Calculated properties

Formula  Symmetry  Method  Result
K3PO4  No. 62  r2SCAN meta-GGA  electron DOS effective mass 0.56 m0; effective density of states in the conduction band at 300 K 1.1e+19 per cm³; gap to the next-higher conduction band 0.80 eV; effective mass of holes 13 m0; m*_DOS,h 11 m0; VB effective density of states at 300 K 9.7e+20 per cm³
AgUI6  No. 162  r²SCAN+rVV10  electron DOS effective mass 4.0 m0; effective density of states in the conduction band at 300 K 2e+20 per cm³; gap to the next-higher conduction band in the same spin channel 0.00 eV; effective mass of holes 2.0 m0; m*_DOS,h 3.8 m0; VB effective density of states at 300 K 1.9e+20 per cm³
(Br5)(AsF6)  No. 15  r²SCAN+rVV10  electron DOS effective mass 7.8 m0; effective density of states in the conduction band at 300 K 5.5e+20 per cm³; gap to the next-higher conduction band 0.00 eV; effective mass of holes 2.5 m0; m*_DOS,h 2.6 m0; VB effective density of states at 300 K 1e+20 per cm³
InSiTe  No. 166  r²SCAN+rVV10  electron DOS effective mass 0.36 m0; effective density of states in the conduction band at 300 K 5.5e+18 per cm³; gap to the next-higher conduction band 1.10 eV; effective mass of holes 0.28 m0; m*_DOS,h 0.52 m0; VB effective density of states at 300 K 9.4e+18 per cm³
YbB2O4Cl  P-1  r2SCAN meta-GGA  electron DOS effective mass 12 m0; effective density of states in the conduction band at 300 K 1e+21 per cm³; gap to the next-higher conduction band in the same spin channel 0.00 eV; effective mass of holes 3.2 m0; m*_DOS,h 6.0 m0; VB effective density of states at 300 K 3.7e+20 per cm³
AuCm3O6  No. 2  r2SCAN meta-GGA  electron DOS effective mass 3.4 m0; effective density of states in the conduction band at 300 K 1.6e+20 per cm³; gap to the next-higher conduction band in the same spin channel 0.35 eV; effective mass of holes 4.6 m0; m*_DOS,h 5.2 m0; VB effective density of states at 300 K 3e+20 per cm³
Ba2HoPaSb4  No. 10  r²SCAN+rVV10  electron DOS effective mass 0.51 m0; effective density of states in the conduction band at 300 K 9.3e+18 per cm³; gap to the next-higher conduction band 0.03 eV; effective mass of holes 0.38 m0; m*_DOS,h 0.52 m0; VB effective density of states at 300 K 9.4e+18 per cm³
Cu2Mo(NH3)4(CN)8  No. 43  r²SCAN+rVV10  electron DOS effective mass 11 m0; effective density of states in the conduction band at 300 K 9.5e+20 per cm³; gap to the next-higher conduction band in the same spin channel 0.00 eV; opposite-spin CB edge relative to the overall CB minimum 1.47 eV; effective mass of holes 9.8 m0; m*_DOS,h 5.6 m0